Simulation summary

## TaO2 (I41/a), +4.5% shear strain between [110] and [001]
mBEEF results
hole effective mass mh* harmonically averaged over directions: 2.414 m_e

## InBiO₄ (Cmmm)
r2SCAN results
formation energy per atom: -1.30 eV atom⁻¹

## Sc2NiRh (P4/mmm)
r2SCAN results
reflectivity for light of wavelength 450 nm: 32 %
reflectivity for light of wavelength 550 nm: 35 %
reflectivity for light of wavelength 633 nm: 51 %
reflectivity for light of wavelength 650 nm: 53 %

## Sr2ZnO3 (C2/c), (001) surface, 5.9 Å film
LDA results
surface electron affinity: 2.86 eV

## ordered Ge₀.₁₈₇₅Si₀.₈₁₂₅ (P1), silicon vacancy, Wyckoff site 1a, (x, y, z) = (0.5, 0.56, 0.81), atomic chemical potentials minimizing the defect formation energy
r²SCAN with HSE06 band edges results
remark: further charges may be stable
formation energy for EF in the middle of the band gap: 3.45 eV

## SrCuNi2F8 (Cmmm)
HSE06 results
highest Ni on-site moment magnitude within atom-centered spheres: 1.76 Bohr magnetons
highest Cu on-site moment magnitude within atom-centered spheres: 0.83 Bohr magnetons

## C₁₂H₁₀Cl₃NO₃S (P2₁/m)
HSE06 results
calculated Eg (direct): 4.81 eV
bandgap calculated with spin–orbit coupling (SOC): 4.81 eV

## NbLa₄N₅ (I4)
r2SCAN results
unscreened Drude ħω_p: 3.34 eV
lowest principal unscreened plasma frequency: 3.04 eV
lowest plasmon frequency: 12.54 eV
solar absorptivity of the opaque material: 65 %
daylight transmission at 10 nm thickness: 76 %
width of the energy range where the principal components of Re ε differ in sign: 0.00 eV

## Al₂InAs₃ (I4̄m2)
PBEsol results
lowest q = 0 optical phonon frequency ν_opt (minus sign if imaginary): 60.96 1/cm

## EuLiO₂ (Pnma)
r2SCAN results
elastic stiffness C11: 159 GPa
elastic stiffness C12: 64.2 GPa
elastic stiffness C13: 96.7 GPa
elastic stiffness C22: 213 GPa
elastic stiffness C23: 61.0 GPa
elastic stiffness C33: 173 GPa

## perovskite RuPrO₃
r2SCAN results
highest spin magnetic moment μ_spin in any atom-centred sphere with 4f moments left out: 0.57 Bohr magnetons
average spin splitting in the highest 1 eV of occupied states: 0.014 eV
avg. spin splitting (CBM to CBM + 1 eV): 0.006 eV

## SnP₂Se₃S₃ (R3)
r²SCAN and r²SCAN+rVV10 results
largest component of the Pockels tensor: 4.15 pm/V
maximum electro-optic figure of merit n³r: 91.4 pm/V
maximum electro-optic figure of merit n³r/ε (ε along the field): 8.48 pm/V

## Pt₄Zr₃As₄ (I4̄2m)
r²SCAN+D3(BJ) results
remark: doubtful
εs: 19.4

## TcCs₂Br₄Cl₂ (C2/m)
r²SCAN+rVV10 results
magnetic moment per atom: 0.00 μ_B/atom

## Zr4BeN2 (Cmcm), (023) surface
r2SCAN results
E_vac − EF: 3.43 eV

## BaCa4Si3 (P4/mmm)
r2SCAN results
reflectivity for light of wavelength 450 nm: 45 %
reflectivity for light of wavelength 550 nm: 39 %
reflectivity for light of wavelength 633 nm: 35 %
reflectivity for light of wavelength 650 nm: 35 %